First-principles data

[DFT-HSE06] A15 trimolybdenum silicide in Pm-3n: cell volume = 114.7 Å³, number of formula units Z = 2, volume per atom = 14.34 Å³
[DFT-r2SCAN] Rh3InSnSe2 in R-3m: unit cell volume (hexagonal axes) = 394.0 Å³, number of atoms in the cell = 21, volume per atom = 18.76 Å³
[DFT-PBE] Ca3Hg3AsP2 in P-62m: unit cell volume = 214.5 Å³, number of formula units Z = 1
[DFT-PBE] cubic cesium lead tribromide in Pm-3m: conventional cell volume = 217.0 Å³, number of atoms in the cell = 5
[DFT-HSE06] Cu2ZnCl4 in P-42m: unit cell volume (7 atoms) = 158.3 Å³
[GFN1-xTB (tight binding)] ZrTi4N5 in R-3m: conventional cell volume (hexagonal axes) = 280.5 Å³, number of formula units Z = 3
[DFT-r2SCAN] Pt8Te in I4/mmm: volume of the conventional unit cell = 287.6 Å³, number of formula units Z = 2
[PBE+U] NaMnWO4 in P4122: unit cell volume (Z = 4) = 367.4 Å³, volume per atom = 13.12 Å³
[DFT-PBEsol] Ti12ZnSn3 in Im-3m: volume of the unit cell (Z = 2) = 539.1 Å³
[DFT-PBEsol] Ta4Fe2NiPdSn4 in I-4: volume of the conventional unit cell (Z = 2) = 427.4 Å³, volume per atom = 17.81 Å³
[DFT-r2SCAN] BaSrPtI in P21/m: unit cell volume = 283.3 Å³, number of atoms in the cell = 8
[MS2] Ag6InSn in Fm-3m: unit cell volume = 575.1 Å³, number of formula units Z = 4
[DFT-PBEsol] PtCu in Pm-3m: unit cell volume (Z = 1) = 26.26 Å³
[DFT (LDA)] Pb4SnS3Se2 in Imm2: unit cell volume = 515.1 Å³, number of atoms in the cell = 20
[DFT-PBE] MgAl2CGe in P3m1: conventional cell volume (5 atoms) = 78.55 Å³, volume per atom = 15.71 Å³
[DFT (LDA)] marcasite-type cobalt diantimonide: conventional cell volume = 115.4 Å³, number of formula units Z = 2